Calculated properties

CaHg2 (Fd-3m) was studied in PBE, where its total spin moment equals 0.00 μB per formula unit.
Within r2SCAN+rVV10, Nb2SiO5 (C2/m) is found to have a M_tot of 0.00 μB per formula unit.
Within r2SCAN, FePd (R-3m) is found to have a magnetic moment of 3.37 μB per formula unit.
Bi2TeS2 (R-3m) was studied in HSE06+D3, where its net moment per formula unit equals 0.00 μB.
Within OFR2, Mn5Si (Cmmm) is found to have a total spin moment of 3.29 μB/formula unit.
Fe5Pd7 (P4/mmm) was studied in r2SCAN, where its magnetic moment equals 18.40 μB per formula unit.
CeTa3N5 (Cmcm) was studied in PBE, where its net moment equals 0.00 μB/formula unit.
Within r2SCAN+rVV10, MgGeF6 (magnesium hexafluorogermanate) (R-3) is found to have a total spin moment of 0.00 μB/formula unit.
Ni2Mn3O8 (R-3m) was studied in r2SCAN, where its magnetic moment equals 9.00 μB per formula unit.
Fe3CoPt2 (P-3m1) was studied in PBE, where its magnetic moment per formula unit equals 11.61 μB.
MgSnVO3F3 (P21) was studied in r2SCAN (remark: the magnetic order is undecided), where its total magnetic moment equals 2.00 μB per formula unit.
CsLiMnI4 (P21/m) was studied in r2SCAN+U+rVV10, where its M_tot equals 0.00 μB per formula unit.